formula & space group & method & remark & result \\
\hline
rhombohedral CaMgS2 & R-3m & PET-OMAD-S (machine-learned potential) & - & volume of the conventional unit cell (hexagonal axes, 12 atoms) 236.7 Å³ \\
trigonal Ti2TaNbN4 & P3m1 & SevenNet-l3i5 (machine-learned potential) & - & unit cell volume 101.9 Å³; number of formula units Z 1 \\
orthorhombic HfZr2S6 & Immm & MACE-MPA-0 (machine-learned potential) & - & volume of the unit cell 366.6 Å³; number of atoms in the cell 18 \\
cubic Nb3Fe & Fm-3m & r2SCAN & doubtful: a missing or small moment may come from starting with too little spin, or none & cell volume (16 atoms) 253.2 Å³ \\
L12 ZrPt3 & Pm-3m & PBEsol & - & unit cell volume (Z = 1) 63.63 Å³; volume per atom 15.91 Å³ \\
ZrGeSSe3 & Cmc21 & r2SCAN+D3(BJ) & - & conventional cell volume (Z = 4) 574.6 Å³ \\
SrCaSc2P2O2 & Pm & MACE-MPA-0+D3(BJ) (machine-learned potential) & doubtful: it relaxed to a cell whose proportions differ from the given one's by over 8% & unit cell volume (8 atoms) 173.5 Å³ \\
YTaO4 & I-4m2 & SevenNet-l3i5 (machine-learned potential) & - & volume of the conventional unit cell 181.0 Å³; number of atoms in the cell 12; volume per atom 15.09 Å³ \\
monoclinic Cd3HgSe2STe & Cm & Stillinger-Weber (force field) & - & conventional cell volume 454.8 Å³; number of formula units Z 2; volume per atom 28.42 Å³ \\
Sn4Ge2SeTe5 & P3m1 & PBEsol & - & cell volume (12 atoms) 343.8 Å³ \\
β-iron(II) sulfate & - & r2SCAN & - & unit cell volume (Z = 4) 282.7 Å³ \\
tetragonal Ag3InGa2Se6 & I-4 & r2SCAN+rVV10 & - & conventional cell volume 1224 Å³; number of formula units Z 4 \\
tetragonal KNaAl2Si2 & P4mm & PBEsol & - & unit cell volume 136.8 Å³; number of formula units Z 1 \\
wurtzite indium antimonide & - & PBE+D3(BJ) & - & unit cell volume (4 atoms) 141.9 Å³ \\
orthorhombic Cr6FeCoB4 & Amm2 & PBEsol & - & unit cell volume (24 atoms) 213.0 Å³ \\
orthorhombic LiMo2O4 & Imma & r2SCAN+U & - & volume of the conventional unit cell 333.2 Å³; number of formula units Z 4 \\
monoclinic W3Ru & P2/m & PBE & - & volume of the conventional unit cell 62.47 Å³; number of formula units Z 1; volume per atom 15.62 Å³ \\
monoclinic copper(II) chloride & C2/c & r2SCAN+D4 & - & volume of the unit cell (Z = 4) 246.7 Å³ \\
YPtSn2 & P4/mmm & PBE & - & unit cell volume (Z = 1) 90.44 Å³ \\
orthorhombic Pd2Au5In & Pbam & r2SCAN & - & unit cell volume (16 atoms) 273.9 Å³ \\
tetragonal YPt2InBi & P4/nmm & r2SCAN & - & volume of the conventional unit cell (Z = 2) 234.4 Å³ \\
Cs2Li4LaAcAs4 & C2/m & PBEsol & - & volume of the unit cell 651.6 Å³; number of atoms in the cell 24 \\
tetragonal AlGaSb2 & P-4m2 & PBE & - & volume of the unit cell 120.6 Å³; number of formula units Z 1 \\
monoclinic NbPtS4 & C2/m & PBE+D3(BJ) & - & unit cell volume (Z = 2) 225.8 Å³; volume per atom 18.82 Å³ \\
orthorhombic Ba3Ti2PbO9 & Amm2 & CHGNet 0.3.0 (machine-learned potential) & - & volume of the unit cell 430.1 Å³; number of atoms in the cell 30 \\
monoclinic cesium selenide & P2_1/c & PBE & - & unit cell volume (Z = 4) 558.1 Å³ \\
Al3As2Sb & Cm & r2SCAN & - & unit cell volume (24 atoms) 600.0 Å³ \\
ε-Ag3Sn & - & PBE & - & volume of the conventional unit cell (Z = 2) 155.4 Å³ \\
cubic BaPbO3 & Pm-3m & r2SCAN & - & cell volume (5 atoms) 79.05 Å³ \\
rhombohedral CrCl3 & R-3 & vdW-DF-cx & - & volume of the conventional unit cell (hexagonal axes, 24 atoms) 518.8 Å³ \\
K2PuI4Br2 & C2/m & r2SCAN+rVV10 & - & unit cell volume (Z = 2) 714.1 Å³; volume per atom 39.67 Å³ \\
monoclinic Mg4ZnHgO6 & C2/m & MACE-MPA-0 (machine-learned potential) & - & cell volume V (Z = 2) 255.7 Å³ \\